Simulation summary

Formula; Space group; Method; Result
beta-tellurium trioxide; -; DFT-r2SCAN; "Te 5s PDOS per atom integrated over occupied states 0.7; centroid of the occupied Te 5s PDOS (E_VBM = 0) -10.07 eV; Te 5p PDOS per atom integrated over occupied states 1.2; centroid of the occupied Te 5p PDOS (E_VBM = 0) -5.99 eV; O 2p PDOS per atom integrated over occupied states 5.0; centroid of the occupied O 2p PDOS (E_VBM = 0) -2.30 eV"
tetragonal Nb-Pt compound Nb8Pt; No. 139; DFT-r2SCAN; "Nb 4d PDOS per atom integrated over occupied states 4.2; barycentre of the filled part of the Nb 4d band referenced to the Fermi energy -1.84 eV; Pt 5d PDOS per atom integrated over occupied states 8.8; barycentre of the filled part of the Pt 5d band referenced to the Fermi energy -4.25 eV"
triclinic NbPCl10; No. 2; r2SCAN+rVV10; "Nb 4d PDOS per atom integrated over occupied states 3.4; P 3p PDOS per atom integrated over occupied states 2.5; Cl 3p PDOS per atom integrated over occupied states 5.2; centroid of the occupied Cl 3p PDOS (E_VBM = 0) -2.19 eV"
SrCaZn2In2; P-3m1; DFT-r2SCAN; "Zn 3d PDOS per atom integrated over occupied states 10; barycentre of the filled part of the Zn 3d band referenced to the Fermi energy -7.33 eV; In 5s PDOS per atom integrated over occupied states 1.6; barycentre of the filled part of the In 5s band referenced to the Fermi energy -5.58 eV; In 5p PDOS per atom integrated over occupied states 3.4; barycentre of the filled part of the In 5p band referenced to the Fermi energy -1.76 eV"
triclinic C28H32N16; No. 2; r2SCAN+rVV10; "C 2p PDOS per atom integrated over occupied states 2.9; centroid of the occupied C 2p PDOS (E_VBM = 0) -4.67 eV; H 1s PDOS per atom integrated over occupied states 0.7; centroid of the occupied H 1s PDOS (E_VBM = 0) -4.94 eV; N 2p PDOS per atom integrated over occupied states 3.1; centroid of the occupied N 2p PDOS (E_VBM = 0) -4.34 eV"
TlYIn2Cl6; P21/c; r2SCAN+rVV10; "Tl 6s PDOS per atom integrated over occupied states 1.9; centroid of the occupied Tl 6s PDOS (E_VBM = 0) -3.76 eV; Tl 6p PDOS per atom integrated over occupied states 0.7; Y 4d PDOS per atom integrated over occupied states 1.6; In 5s PDOS per atom integrated over occupied states 1.9; centroid of the occupied In 5s PDOS (E_VBM = 0) -1.88 eV"
orthorhombic MoP2O8; No. 18; r2SCAN+rVV10; "Mo 4d PDOS per atom integrated over occupied states 3.4; centroid of the occupied Mo 4d PDOS (E_VBM = 0) -3.40 eV; P 3p PDOS per atom integrated over occupied states 1.1; centroid of the occupied P 3p PDOS (E_VBM = 0) -6.19 eV; O 2p PDOS per atom integrated over occupied states 4.8; centroid of the occupied O 2p PDOS (E_VBM = 0) -2.91 eV"
filled skutterudite CeFe4As12; -; DFT-r2SCAN; "Ce 5d PDOS per atom integrated over occupied states 2.3; Ce 4f PDOS per atom integrated over occupied states 1.3; barycentre of the filled part of the Ce 4f band referenced to the Fermi energy -1.02 eV; Fe 3d PDOS per atom integrated over occupied states 7.0; barycentre of the filled part of the Fe 3d band referenced to the Fermi energy -1.71 eV; As 4s PDOS per atom integrated over occupied states 1.7"
BaC2O4·2H2O; P21/c; r2SCAN+rVV10; "Ba 5p PDOS per atom integrated over occupied states 6.0; centroid of the occupied Ba 5p PDOS (E_VBM = 0) -10.10 eV; H 1s PDOS per atom integrated over occupied states 0.4; centroid of the occupied H 1s PDOS (E_VBM = 0) -6.66 eV; C 2p PDOS per atom integrated over occupied states 1.9; centroid of the occupied C 2p PDOS (E_VBM = 0) -6.14 eV"
tetragonal scandium ruthenium iridium carbide ScRu2IrC; No. 123; DFT-r2SCAN; "C 2p PDOS per atom integrated over occupied states 3.2; barycentre of the filled part of the C 2p band referenced to the Fermi energy -6.31 eV"
orthorhombic Sr2Cu2GaAlO7; No. 46; r2SCAN+U; "Cu 3d PDOS per atom integrated over occupied states 9.2; centroid of the occupied Cu 3d PDOS (E_VBM = 0) -3.51 eV; Ga 4s PDOS per atom integrated over occupied states 0.5; centroid of the occupied Ga 4s PDOS (E_VBM = 0) -5.20 eV; Ga 4p PDOS per atom integrated over occupied states 0.8; centroid of the occupied Ga 4p PDOS (E_VBM = 0) -2.86 eV"
C5H7N3O2; P21/c; r2SCAN+rVV10; "C 2p PDOS per atom integrated over occupied states 2.7; centroid of the occupied C 2p PDOS (E_VBM = 0) -4.72 eV; H 1s PDOS per atom integrated over occupied states 0.7; centroid of the occupied H 1s PDOS (E_VBM = 0) -5.01 eV; O 2p PDOS per atom integrated over occupied states 4.4; centroid of the occupied O 2p PDOS (E_VBM = 0) -3.25 eV"
C12H11CuIN3O; P-1; r2SCAN+rVV10; "Cu 3d PDOS per atom integrated over occupied states 9.8; centroid of the occupied Cu 3d PDOS (E_VBM = 0) -0.97 eV; C 2p PDOS per atom integrated over occupied states 2.5; centroid of the occupied C 2p PDOS (E_VBM = 0) -6.41 eV; O 2p PDOS per atom integrated over occupied states 4.6; centroid of the occupied O 2p PDOS (E_VBM = 0) -4.96 eV"
CsCl-type MgRh; Pm-3m; DFT-r2SCAN; "Rh 4d PDOS per atom integrated over occupied states 8.9; barycentre of the filled part of the Rh 4d band referenced to the Fermi energy -1.72 eV"
rhombohedral Y-Sc-Mg-Ga compound YSc2MgGa4; No. 166; DFT-r2SCAN; "Y 4d PDOS per atom integrated over occupied states 2.3; barycentre of the filled part of the Y 4d band referenced to the Fermi energy -2.39 eV; Sc 3d PDOS per atom integrated over occupied states 1.9; barycentre of the filled part of the Sc 3d band referenced to the Fermi energy -2.01 eV; Ga 4s PDOS per atom integrated over occupied states 1.3; barycentre of the filled part of the Ga 4s band referenced to the Fermi energy -6.49 eV"
orthorhombic Sc-Ti-In compound ScTi5In2; No. 38; DFT-r2SCAN; "Sc 3d PDOS per atom integrated over occupied states 1.9; barycentre of the filled part of the Sc 3d band referenced to the Fermi energy -1.62 eV; Ti 3d PDOS per atom integrated over occupied states 2.9; barycentre of the filled part of the Ti 3d band referenced to the Fermi energy -1.46 eV; In 5s PDOS per atom integrated over occupied states 1.2; barycentre of the filled part of the In 5s band referenced to the Fermi energy -6.29 eV"